Calculated properties

Formula	Space group	Functional	Result
LaMg2Ni9	R-3m	r²SCAN	conventional cell volume (hexagonal axes) 482.4 Å³; number of atoms in the cell 36
Na<sub>3</sub>BeAlSi<sub>2</sub>O<sub>8</sub>	P2<sub>1</sub>2<sub>1</sub>2	r²SCAN	volume of the unit cell (30 atoms) 357.6 Å³
scheelite-type LuVO<sub>4</sub>	-	r2SCAN+D3(BJ)-ATM	cell volume V 269.7 Å³; number of atoms in the cell 24; volume per atom 11.24 Å³
Ba2TbNbO6	I4/m	PBE0	volume of the conventional unit cell 302.0 Å³; number of formula units Z 2